First-principles data

At the MS0 level, RhCoNb₆ in No. 200 shows a volume per atom of 16 A^3/atom.
At the DFT (r2SCAN) level, Li5CaZn5Sn in Cm shows a volume per atom of 18 A^3/atom.
At the DFT (r2SCAN) level, Pd₃FeLi₂O₈ in No. 166 shows a volume per atom of 11 A^3/atom.
At the DFT (r2SCAN) level, Sn₂Rh₃Mg₂ in No. 160 shows a volume per atom of 17 A^3/atom.